Computed values

## RuIrGaSi (F-43m, No. 216)
r2SCAN results
total DOS at the Fermi energy calculated with SOC: 0.14 per eV per atom

## Ga2Al2P3N (R3m, No. 160)
PBEsol results
lowest zone-centre optic mode frequency (negative when imaginary): 64.42 1/cm

## BaNb7O9 (P4/mmm), at 300 K
r2SCAN results
median free path of the heat carriers: 25 nm
median heat-carrier speed: 2.7 km/s
median lifetime of heat-carrying phonons: 10 ps

## BaIn2PbO6 (R-3, No. 148)
mTASK results
remark: doubtful
harmonic mean of the directional hole effective masses: 2.593 mₑ

## TaSe (R-3m, No. 166)
HSE06 results
calculated E_gap with SO coupling: 0.00 eV

## ordered SnS1.5Se0.5 (P3m1, No. 156), +2% biaxial strain in the (0001) plane
r2SCAN+D3(BJ) results
lattice parameter a: 3.774 angstrom
lattice parameter c: 23.70 angstrom
crystallographic density Dx: 4.687 g cm⁻³
⟨dNN⟩: 2.618 angstrom
min. S–1NN distance: 2.601 angstrom
distance from S to its farthest first-shell neighbor: 2.606 angstrom

## NbMo2SSe5 (Cm)
r2SCAN+rVV10 results
D(E) averaged from about 0.2 eV below to about 0.2 eV above EF: 0.343 states/eV per atom

## Ni7O8 (Fm-3m, No. 225), gap: G0W0, wavelength: 589, thickness: 500
r2SCAN results
calculated Kane energy at the minimum direct band gap: 0.13 eV

## ZrSSe (Pnma, No. 62)
GFN1-xTB (tight binding) results
remark: doubtful: it relaxed to a cell whose proportions differ from the given one's by over 8%
calculated direct gap Eg,dir: 0.550 eV

## Ba2SnSe2S2 (P21/m, No. 11)
HSE06 results
high-frequency dielectric constant: 4.96
index of refraction (n): 2.23
refractive index anisotropy (Δn): 0.056
sub-bandgap reflectance: 0.145
high-frequency polarizability α∞: 29.2 Å³ per formula unit

## I-42d ZnSnSb2(110) on P-4m2 HgCdTe2(100) [zincblende (110)], fit 2
r2SCAN+rVV10 results
interface separation work (W_sep): 0.93 J/m^2
closest atomic contact across the interface: 2.67 angstrom
dipole at the interface: 0.08 eV

## ordered Rb2Ge0.5Si0.5Se3 (Cm, No. 8)
r2SCAN+rVV10 results
principal component of the electric field gradient at the germanium site: -8.17 ×10²¹ V/m²
germanium electric field gradient (EFG) asymmetry parameter: 0.64
magnitude of the Ge quadrupole coupling constant: 38.7 MHz
highest pure quadrupole resonance frequency of germanium: 6.23 MHz
principal component of the electric field gradient at the silicon site: -3.10 ×10²¹ V/m²
silicon electric field gradient (EFG) asymmetry parameter: 0.75

## Y3Pt7Ag2 (R-3m, No. 166)
r2SCAN results
real part of the dielectric function at 633 nm: -1.3
Im(ε) at 633 nm: 22

## ordered SrCd0.5Zn0.5OS (P3m1, No. 156)
vdW-DF-cx results
harmonic mean of the directional hole effective masses: 0.556 mₑ

## Ba2TcH7 (Cm, No. 8)
PET-OMat-S+D3(BJ) (machine-learned potential) results
V/N: 14 Å³ per atom

## HfPdZnIn (F-43m, No. 216)
r2SCAN results
Hf 5d PDOS per atom integrated over occupied states: 3.3
occupied Hf 5d band center relative to the Fermi level: -2.87 eV
Pd 4d PDOS per atom integrated over occupied states: 9.2
occupied Pd 4d band center relative to the Fermi level: -4.02 eV
Zn 3d PDOS per atom integrated over occupied states: 9.9
occupied Zn 3d band center relative to the Fermi level: -8.19 eV

## amorphous O0.4545Hf0.1818Si0.1818N0.1818, Se substituting for Si, mean over sites
HSE06 results
remark: this method failed its lab check in oxides; a learned potential made the glass
ε(0/-) − Ev: 2.35 eV
Ec − ε(0/-): 2.04 eV

## CaMg2AsP (P3m1, No. 156)
r2SCAN results
main Raman peak position: 138 1/cm
percent of the area under the Raman spectrum due to the strongest band: 33
Raman scattering efficiency of the most intense mode: 380 ×10⁻⁹ per cm per sr
combined scattering efficiency of all Raman-active modes: 1100 ×10⁻⁹ per cm per sr
average electronic contribution to the dielectric constant: 7.34

## Cu3Ag2Au3 (Immm, No. 71)
r2SCAN results
average Bader volume of Cu: 11.5 Å3
average Bader volume of Ag: 15.8 Å3
average Bader volume of Au: 18.6 Å3

## AgCuAl2S4 (I-42m, No. 121), interstitial H atom
r2SCAN with HSE06 band edges results
ε(+/-) − Ev: 1.22 eV
Ec − ε(+/-): 1.36 eV

## Y3Mg2Au3Zn (Amm2, No. 38)
r2SCAN results
CIELAB lightness L*: 83
CIELAB a*: -4
b*: 4
CIELAB chroma: 6

## C12H14AgN7O3 (C2/c, No. 15)
r2SCAN+rVV10 results
hole mass 8° off [101]: 1.4 mₑ
b-axis hole mass mh,b: 1.7 mₑ
hole mass 16° off [10−1]: 2.6 mₑ

## MgTe2O5 (Pbcn), electrons
r2SCAN + spin-orbit coupling results
Seebeck coefficient at 900 K and a carrier concentration of 1e+18 cm⁻³: -713 μV/K
Seebeck coefficient at 900 K and a carrier concentration of 1e+19 cm⁻³: -515 μV/K
Seebeck coefficient at 900 K and a carrier concentration of 1e+20 cm⁻³: -319 μV/K
Seebeck coefficient at 900 K and a carrier concentration of 1e+21 cm⁻³: -139 μV/K

## CeEu2Si4 (Immm)
r2SCAN results
magnetic polarization J: 1.00 T

## film of Sr2ZnN2(001) [I4/mmm] on Sr3BiN(100) [Pm-3m]
r2SCAN+rVV10 with HSE06 band edges results
conduction band offset ΔEc (positive if lower in Sr3BiN): 0.58 eV

## ordered Sn0.5Ge0.5Se2 (C2/c, No. 15)
HSE06+D3 results
calculated direct gap Eg,dir: 1.010 eV

## Ag2MnGeS4 (I-4, No. 82)
r2SCAN and HSE06 results
remark: signs depend on the cell's orientation
d14 coefficient: 18.4 pC/N
d15 coefficient: -2.2 pC/N
d31 coefficient: -1.3 pC/N
d36 coefficient: 5.1 pC/N

## C24H20O10S2 (P-1, No. 2)
r2SCAN+rVV10 results
S 3p PDOS per atom integrated over occupied states: 1.5
barycentre of the filled part of the S 3p band referenced to the valence band edge Ev: -6.68 eV

## PbVO3 (P4mm), at 600 K
r2SCAN+U results
κL ∥ a (within one 100 nm grain): 4.4 W/m-K
intragranular κ_lat along the b axis (grain size 100 nm): 4.4 W/m-K
lattice thermal conductivity along the c axis within a single 100 nm grain: 2.3 W/m-K

## Cu2CdMnS4 (I-42m)
r2SCAN results
S 3p PDOS per atom integrated over occupied states: 5.0
occupied S 3p band center relative to the Fermi level: -3.36 eV

## Hf4N3 (R3m, No. 160)
r2SCAN results
bulk resistivity times mean free path along the axis where the product is largest: 30.7 ×10⁻¹⁶ Ω m²
transport spin polarization: -28 %

## Sr2Hf3S8 (C2/m, No. 12)
r2SCAN+rVV10 shifted to the HSE06 gap results
long-wavelength index of refraction: 2.43
high-frequency dielectric constant: 5.92
n at 589 nm: 2.62
zero-frequency electronic birefringence Δn(0): 0.115
birefringence (λ = 589 nm): 0.178
photon energy at which the direct absorption coefficient reaches 1 μm⁻¹: 2.77 eV